| crystal | symmetry | method | result |
|---|---|---|---|
| IrPtBaGe2 | I-4m2, no. 119 | optPBE-vdW | cell volume 224.3 Å³; number of atoms in the cell 10; volume per atom 22.43 Å³ |
| Be2SnSiP4 | I-4 | r2SCAN | cell volume 291.8 Å³; number of atoms in the cell 16; volume per atom 18.24 Å³ |
| UBiTe | P4/nmm, no. 129 | r2SCAN | cell volume (Z = 2) 187.1 Å³ |
| Ag5RhSc6 | Cmmm, no. 65 | r2SCAN | cell volume (Z = 2) 463.9 Å³ |